Q: What does BEEF-vdW give for AgCaPd2Zn2 (P-3m1, trigonal)?
A: The lowest optical phonon at the zone centre (negative if imaginary) is 52.68 cm⁻¹.

Q: What does PET-MAD-S 1.6 (machine-learned potential) give for Cs3FrH4Pt2 (Amm2, orthorhombic)?
A: The shear modulus (Hill average) is 5.18 GPa, the Young's modulus (Hill average) is 13.76 GPa, the highest zone-centre vibration of the computed cell is 1987 cm⁻¹, the Poisson's ratio (Hill average) is 0.327, the longitudinal speed of sound in a polycrystal is 1.798 km/s and the transverse speed of sound in a polycrystal is 0.911 km/s.

Task: estimate the r2SCAN result for Cd2Sb4Sr3 (C2/m, monoclinic).
Answer: bulk modulus 37 GPa

Q: What does PBEsol give for MgSSeSn (P-4m2, tetragonal)?
A: The calculated smallest direct gap is 0.284 eV.

Task: estimate the r2SCAN result for Ga4La2ScZn3 (P-4m2, tetragonal).
Answer: mean Bader charge (La) 1.45 e, mean Bader charge (Sc) 1.42 e, mean Bader charge (Zn) -0.39 e and mean Bader charge (Ga) -0.79 e

Q: What does r2SCAN give for CGa2NTa4 (P-3m1, trigonal)?
A: The interband ε2 (3 eV) is 21 and the interband ε2 (5 eV) is 8.7.

Task: estimate the PBEsol result for LaCuSnS3 (P21/m) (-2% biaxial strain in the (001) plane).
Answer: lowest optical phonon at the zone centre (negative if imaginary) 41.06 cm⁻¹, mean electronic relative permittivity 9.771 and long-wavelength refractive index (mean over directions) 3.126

Task: estimate the r2SCAN result for the (01-12) surface of Ni3Sn4 (R-3m) (ending in Sn over Sn).
Answer: surface energy 1.15 J/m2

Task: estimate the PBEsol result for AlCo4Ge3(01-12) surface (R3, rhombohedral).
Answer: surface energy 1.89 J/m2

Task: estimate the r2SCAN result for Ca3F3N (Pm-3m, cubic).
Answer: volume 15.6 Å³/atom

Task: estimate the r²SCAN+rVV10 result for the (010) surface of KAlOS (Cmce).
Answer: surface semilocal ionisation energy 4.15 eV and surface semilocal electron affinity 0.40 eV

Q: What does r²SCAN+rVV10 give for BaCCr (P4/nmm, tetragonal)?
A: The bulk modulus is 42 GPa.

Q: What does r²SCAN+rVV10 give for Cs2Mg24Te25 (I-4m2, tetragonal)?
A: The shear modulus is 13 GPa and the Young's modulus is 35 GPa.

Q: What does r2SCAN give for GdNi4Si (Cmmm, orthorhombic)?
A: The states at the Fermi level is 0.60 per eV per atom.

Task: estimate the r²SCAN+rVV10 result for Se2TeY2(103) surface (Immm, orthorhombic).
Answer: surface energy 0.59 J/m2

Q: What does HSE06 give for a pair made of C replacing O and N replacing O (C_O–N_O) in β-gallia (C2/m, monoclinic)?
A: The metastable transition level above valence band (0/-1) is 2.54 eV and the metastable transition level below conduction band (0/-1) is 1.64 eV.